{"formula": "rhombohedral Cr2 Ni1 Se6 Ti1", "sg": "R3", "xc": "PET-OMat-S (machine-learned potential)", "volume [Å³/atom]": 19.6}
{"formula": "Sc2AlN3", "sg": "Cmc21", "xc": "DFT-r2SCAN", "volume [Å³/atom]": 10.9}